Computed values

| formula | space group | theory | result |
|---|---|---|---|
| calcium indium niobium oxide CaInNbO<sub>5</sub> | #15 | DFT-r2SCAN | mean Ca Bader volume 13.2 Å^3; mean In Bader volume 15.4 Å^3; mean Nb Bader volume 8.9 Å^3; mean O Bader volume 16.6 Å^3 |
| cesium lithium iron bromide Cs<sub>2</sub>LiFeBr<sub>6</sub> | #225 | r2SCAN+U+rVV10 | mean atomic volume 30 A^3/atom |